Calculations on Ta2Fe (space group P-3m1) with r²SCAN yield an electrons per atom (filled shells, Ta 5d) of 4.1, a band centre from the Fermi level (filled shells, Ta 5d) of -2.24 eV, an electrons per atom (filled shells, Fe 3d) of 6.8 and a band centre from the Fermi level (filled shells, Fe 3d) of -2.16 eV. With r²SCAN, we obtain for La2 Pt3 Zn6 (space group P-62m, no. 189) an electrons per atom (filled shells, La 5d) of 2.3, a band centre from the Fermi level (filled shells, La 5d) of -2.95 eV, an electrons per atom (filled shells, La 4f) of 0.2, a band centre from the Fermi level (filled shells, La 4f) of -2.16 eV, an electrons per atom (filled shells, Pt 5d) of 9.2 and a band centre from the Fermi level (filled shells, Pt 5d) of -3.43 eV. Calculations on CH3KN2O (space group Pbca) with r2SCAN+rVV10 yield an electrons per atom (filled shells, K 3p) of 6.0, a band centre from the valence band top (filled shells, K 3p) of -11.90 eV, an electrons per atom (filled shells, C 2p) of 1.7, a band centre from the valence band top (filled shells, C 2p) of -5.61 eV, an electrons per atom (filled shells, O 2p) of 4.8 and a band centre from the valence band top (filled shells, O 2p) of -2.63 eV. Calculations on In1 La2 Pt1 Zn1 (space group P2_1/m, no. 11) with r²SCAN yield an electrons per atom (filled shells, La 5d) of 2.2, a band centre from the Fermi level (filled shells, La 5d) of -2.21 eV, an electrons per atom (filled shells, La 4f) of 0.2, a band centre from the Fermi level (filled shells, La 4f) of -1.85 eV, an electrons per atom (filled shells, Pt 5d) of 8.9 and a band centre from the Fermi level (filled shells, Pt 5d) of -3.45 eV. Calculations on Ga2 Ir2 La1 Y1 (space group P-3m1, no. 164) with r²SCAN yield an electrons per atom (filled shells, Ir 5d) of 8.1, a band centre from the Fermi level (filled shells, Ir 5d) of -2.46 eV, an electrons per atom (filled shells, Ga 4s) of 1.2, a band centre from the Fermi level (filled shells, Ga 4s) of -6.85 eV, an electrons per atom (filled shells, Ga 4p) of 2.1 and a band centre from the Fermi level (filled shells, Ga 4p) of -2.87 eV. Calculations on C8H11N7O5 (space group P-1, no. 2) with r2SCAN+rVV10 yield an electrons per atom (filled shells, C 2p) of 2.6, a band centre from the valence band top (filled shells, C 2p) of -4.74 eV, an electrons per atom (filled shells, H 1s) of 0.6, a band centre from the valence band top (filled shells, H 1s) of -5.37 eV, an electrons per atom (filled shells, O 2p) of 4.4 and a band centre from the valence band top (filled shells, O 2p) of -3.22 eV. Calculations on Au1 Ru2 Zr3 (space group P4/mmm, no. 123) with r²SCAN yield an electrons per atom (filled shells, Zr 4d) of 2.9, a band centre from the Fermi level (filled shells, Zr 4d) of -2.68 eV, an electrons per atom (filled shells, Ru 4d) of 7.4, a band centre from the Fermi level (filled shells, Ru 4d) of -2.77 eV, an electrons per atom (filled shells, Au 5d) of 9.5 and a band centre from the Fermi level (filled shells, Au 5d) of -5.28 eV. Calculations on C18H26N2O20Yb2 (space group P-1) with r2SCAN+rVV10 yield an electrons per atom (filled shells, Yb 4f) of 13, a band centre from the valence band top (filled shells, Yb 4f) of -1.24 eV, an electrons per atom (filled shells, C 2p) of 2.5, a band centre from the valence band top (filled shells, C 2p) of -4.86 eV, an electrons per atom (filled shells, O 2p) of 4.8 and a band centre from the valence band top (filled shells, O 2p) of -3.15 eV. With r²SCAN, we obtain for Ag2Sc2PuS6 (space group C2/m) an electrons per atom (filled shells, S 3p) of 4.7 and a band centre from the valence band top (filled shells, S 3p) of -2.45 eV. With r²SCAN, we obtain for Al6 Fe1 Si2 (space group P-62m, no. 189) an electrons per atom (filled shells, Fe 3d) of 7.2, a band centre from the Fermi level (filled shells, Fe 3d) of -1.97 eV, an electrons per atom (filled shells, Al 3p) of 2.0, a band centre from the Fermi level (filled shells, Al 3p) of -4.75 eV, an electrons per atom (filled shells, Si 3p) of 3.1 and a band centre from the Fermi level (filled shells, Si 3p) of -3.79 eV. With r2SCAN+U+rVV10, we obtain for Fe2HCl6 (space group P-1) an electrons per atom (filled shells, Fe 3d) of 6.0, a band centre from the valence band top (filled shells, Fe 3d) of -4.65 eV, an electrons per atom (filled shells, H 1s) of 0.4, a band centre from the valence band top (filled shells, H 1s) of -6.41 eV, an electrons per atom (filled shells, Cl 3p) of 5.5 and a band centre from the valence band top (filled shells, Cl 3p) of -2.54 eV. With r²SCAN, we obtain for Mg2Ag8Sn (space group C2/m) an electrons per atom (filled shells, Ag 4d) of 9.9, a band centre from the Fermi level (filled shells, Ag 4d) of -5.11 eV, an electrons per atom (filled shells, Sn 5s) of 1.7, a band centre from the Fermi level (filled shells, Sn 5s) of -7.47 eV, an electrons per atom (filled shells, Sn 5p) of 3.3 and a band centre from the Fermi level (filled shells, Sn 5p) of -3.34 eV. Calculations on C2H6N2S (space group P-1, no. 2) with r2SCAN+rVV10 yield an electrons per atom (filled shells, C 2p) of 2.5, a band centre from the valence band top (filled shells, C 2p) of -5.58 eV, an electrons per atom (filled shells, H 1s) of 0.6, a band centre from the valence band top (filled shells, H 1s) of -6.32 eV, an electrons per atom (filled shells, N 2p) of 3.8 and a band centre from the valence band top (filled shells, N 2p) of -5.70 eV. Calculations on Ba2In2Sn (space group C2/m) with r²SCAN yield an electrons per atom (filled shells, Ba 5p) of 6.0, a band centre from the Fermi level (filled shells, Ba 5p) of -14.14 eV, an electrons per atom (filled shells, In 5s) of 1.4, a band centre from the Fermi level (filled shells, In 5s) of -5.34 eV, an electrons per atom (filled shells, In 5p) of 2.6 and a band centre from the Fermi level (filled shells, In 5p) of -1.82 eV. Calculations on Fe4 Pd5 V1 (space group P4/mmm, no. 123) with r²SCAN yield an electrons per atom (filled shells, V 3d) of 3.8, a band centre from the Fermi level (filled shells, V 3d) of -1.68 eV, an electrons per atom (filled shells, Fe 3d) of 6.5, a band centre from the Fermi level (filled shells, Fe 3d) of -3.20 eV, an electrons per atom (filled shells, Pd 4d) of 9.3 and a band centre from the Fermi level (filled shells, Pd 4d) of -3.62 eV. Calculations on Fe1 Pt12 Rh3 (space group P4/mmm, no. 123) with r²SCAN yield an electrons per atom (filled shells, Fe 3d) of 6.4, a band centre from the Fermi level (filled shells, Fe 3d) of -4.08 eV, an electrons per atom (filled shells, Rh 4d) of 8.2, a band centre from the Fermi level (filled shells, Rh 4d) of -2.57 eV, an electrons per atom (filled shells, Pt 5d) of 8.9 and a band centre from the Fermi level (filled shells, Pt 5d) of -3.64 eV. Calculations on Ba2Ga3Al4Ge (space group P-4m2) with r²SCAN yield an electrons per atom (filled shells, Al 3p) of 2.1, a band centre from the Fermi level (filled shells, Al 3p) of -3.56 eV, an electrons per atom (filled shells, Ge 4s) of 1.4, a band centre from the Fermi level (filled shells, Ge 4s) of -8.42 eV, an electrons per atom (filled shells, Ge 4p) of 3.0 and a band centre from the Fermi level (filled shells, Ge 4p) of -3.25 eV. With r²SCAN, we obtain for Cu1 Ge2 Pr1 (space group Cmcm, no. 63) an electrons per atom (filled shells, Pr 5d) of 2.3, a band centre from the Fermi level (filled shells, Pr 5d) of -2.74 eV, an electrons per atom (filled shells, Cu 3d) of 9.7, a band centre from the Fermi level (filled shells, Cu 3d) of -3.85 eV, an electrons per atom (filled shells, Ge 4s) of 1.4 and a band centre from the Fermi level (filled shells, Ge 4s) of -8.99 eV. Calculations on Co1 Sb1 Y2 (space group P2_1/m, no. 11) with r²SCAN yield an electrons per atom (filled shells, Y 4d) of 2.1, a band centre from the Fermi level (filled shells, Y 4d) of -1.90 eV, an electrons per atom (filled shells, Co 3d) of 7.8, a band centre from the Fermi level (filled shells, Co 3d) of -2.05 eV, an electrons per atom (filled shells, Sb 5s) of 1.5 and a band centre from the Fermi level (filled shells, Sb 5s) of -9.95 eV. With r²SCAN, we obtain for In4 K1 (space group I4/mmm, no. 139) an electrons per atom (filled shells, K 3p) of 6.0, a band centre from the Fermi level (filled shells, K 3p) of -15.00 eV, an electrons per atom (filled shells, In 5s) of 1.1, a band centre from the Fermi level (filled shells, In 5s) of -5.42 eV, an electrons per atom (filled shells, In 5p) of 2.1 and a band centre from the Fermi level (filled shells, In 5p) of -2.68 eV. Calculations on Bi3 S2 Te1 (space group P-3m1, no. 164) with r2SCAN+rVV10 yield an electrons per atom (filled shells, Bi 6s) of 1.9, a band centre from the Fermi level (filled shells, Bi 6s) of -11.09 eV, an electrons per atom (filled shells, Bi 6p) of 2.6, an electrons per atom (filled shells, Te 5s) of 1.9, a band centre from the Fermi level (filled shells, Te 5s) of -11.51 eV and an electrons per atom (filled shells, Te 5p) of 4.3. With r²SCAN, we obtain for Bi3 Cl2 K1 O4 (space group Amm2, no. 38) an electrons per atom (filled shells, O 2p) of 5.0, a band centre from the valence band top (filled shells, O 2p) of -2.06 eV, an electrons per atom (filled shells, Cl 3p) of 5.7 and a band centre from the valence band top (filled shells, Cl 3p) of -1.41 eV. Calculations on La2Ir3ZnAl4 (space group P-4m2) with r²SCAN yield an electrons per atom (filled shells, La 5d) of 2.1, a band centre from the Fermi level (filled shells, La 5d) of -2.76 eV, an electrons per atom (filled shells, La 4f) of 0.2, a band centre from the Fermi level (filled shells, La 4f) of -1.94 eV, an electrons per atom (filled shells, Ir 5d) of 8.2 and a band centre from the Fermi level (filled shells, Ir 5d) of -2.76 eV. Calculations on Li2 O6 Pb1 U1 (space group R3, no. 146) with r²SCAN yield an electrons per atom (filled shells, U 5f) of 2.4, a band centre from the valence band top (filled shells, U 5f) of -1.82 eV, an electrons per atom (filled shells, O 2p) of 4.8 and a band centre from the valence band top (filled shells, O 2p) of -1.97 eV. With r²SCAN, we obtain for O6 P2 Pd1 (space group Pmna, no. 53) an electrons per atom (filled shells, Pd 4d) of 8.5, a band centre from the valence band top (filled shells, Pd 4d) of -1.23 eV, an electrons per atom (filled shells, P 3p) of 1.1, a band centre from the valence band top (filled shells, P 3p) of -6.98 eV, an electrons per atom (filled shells, O 2p) of 4.9 and a band centre from the valence band top (filled shells, O 2p) of -4.46 eV. Calculations on Ag2 Ba1 Br9 Cs3 (space group P-3m1, no. 164) with r2SCAN+rVV10 yield an electrons per atom (filled shells, Br 4p) of 5.6 and a band centre from the Fermi level (filled shells, Br 4p) of -1.87 eV. Calculations on Ge1 La4 Zn3 (space group P4/mmm, no. 123) with r²SCAN yield an electrons per atom (filled shells, La 5d) of 2.5, a band centre from the Fermi level (filled shells, La 5d) of -1.69 eV, an electrons per atom (filled shells, La 4f) of 0.2, a band centre from the Fermi level (filled shells, La 4f) of -0.99 eV, an electrons per atom (filled shells, Zn 3d) of 9.9 and a band centre from the Fermi level (filled shells, Zn 3d) of -7.18 eV. Calculations on Ce1 I1 O2 Sr1 (space group Cmcm, no. 63) with r2SCAN+U yield an electrons per atom (filled shells, Ce 5d) of 1.3, a band centre from the valence band top (filled shells, Ce 5d) of -4.42 eV, an electrons per atom (filled shells, Ce 4f) of 1.2, a band centre from the valence band top (filled shells, Ce 4f) of -0.51 eV, an electrons per atom (filled shells, O 2p) of 4.9 and a band centre from the valence band top (filled shells, O 2p) of -3.88 eV. Calculations on C3 Ta4 Y2 Zn3 (space group C2/c, no. 15) with r²SCAN yield an electrons per atom (filled shells, Y 4d) of 2.3, a band centre from the Fermi level (filled shells, Y 4d) of -2.63 eV, an electrons per atom (filled shells, Ta 5d) of 4.0, a band centre from the Fermi level (filled shells, Ta 5d) of -2.97 eV, an electrons per atom (filled shells, Zn 3d) of 9.9 and a band centre from the Fermi level (filled shells, Zn 3d) of -7.11 eV. Calculations on HfAgIn2 (space group P4/mmm) with r²SCAN yield an electrons per atom (filled shells, In 5p) of 2.3 and a band centre from the Fermi level (filled shells, In 5p) of -3.57 eV. Calculations on Ba1 Ge1 Ru1 (space group P4/nmm, no. 129) with r2SCAN+rVV10 yield an electrons per atom (filled shells, Ge 4p) of 3.1 and a band centre from the Fermi level (filled shells, Ge 4p) of -2.91 eV. Calculations on CaAu5Ga2 (space group Immm) with r²SCAN yield an electrons per atom (filled shells, Au 5d) of 9.7, a band centre from the Fermi level (filled shells, Au 5d) of -4.71 eV, an electrons per atom (filled shells, Ga 4s) of 1.4, a band centre from the Fermi level (filled shells, Ga 4s) of -6.75 eV, an electrons per atom (filled shells, Ga 4p) of 2.5 and a band centre from the Fermi level (filled shells, Ga 4p) of -3.58 eV.